Simulation summary

compound	space group	method	remark	result
monoclinic Ga₂RuY₂	C2/m, monoclinic	r2SCAN meta-GGA	-	cell volume V 421.2 Å³; number of formula units Z 4
alpha-CF₄	C2/c, monoclinic	rev-vdW-DF2	doubtful: two programs disagree under rev-vdW-DF2	cell volume V (Z = 4) 266.5 Å³; volume per atom 13.32 Å³
NaNbSe3	R3c	DFT (PBE)	-	cell volume V (hexagonal axes, 30 atoms) 760.8 Å³; volume per atom 25.36 Å³
tetragonal BaCa₄Mg	P4/mmm, tetragonal	GAM	-	cell volume V (Z = 1) 250.0 Å³
tetragonal HfSe₄Si	I4₁/amd, tetragonal	r2SCAN meta-GGA	-	cell volume V (Z = 4) 586.9 Å³
orthorhombic ordered Mg₀.₅Cd₀.₅Se₀.₂₅Te₀.₇₅	Amm2, orthorhombic	DFT (PBEsol)	-	cell volume V (16 atoms) 512.6 Å³
trigonal AlAsIn₂Sb₂	P3m1, trigonal	DFT (PBE)	-	cell volume V (Z = 1) 193.4 Å³
cubic MgOY₃	Pm-3m, cubic	r2SCAN meta-GGA	-	cell volume V (Z = 1) 113.0 Å³
tetragonal AsIn₄P₃	I-42m, tetragonal	r²SCAN+rVV10	-	cell volume V 417.8 Å³; number of formula units Z 2
Mg3CdO4	Pm-3m	DFT (PBEsol)	-	cell volume V 84.93 Å³; number of formula units Z 1
C54 Ge₂Ti	Fddd, orthorhombic	MACE-MPA-0 (machine-learned potential)	-	cell volume V (Z = 8) 385.1 Å³
rhombohedral B₄CrMo	R3m, rhombohedral	r2SCAN meta-GGA	-	cell volume V (hexagonal axes) 151.9 Å³; number of formula units Z 3
orthorhombic In₂N₃Ti	Cmmm, orthorhombic	MACE-MPA-0 (machine-learned potential)	-	cell volume V (24 atoms) 292.2 Å³; volume per atom 12.17 Å³
Tb3InSe6	Pnnm	r2SCAN meta-GGA	-	cell volume V (40 atoms) 980.4 Å³
rhombohedral LaO₃Sc	R3c, rhombohedral	MACE-MPA-0 (machine-learned potential)	-	cell volume V (hexagonal axes) 408.9 Å³; number of atoms in the cell 30
TiPt3S3Se5	Pm	rev-vdW-DF2	-	cell volume V (Z = 1) 249.8 Å³; volume per atom 20.82 Å³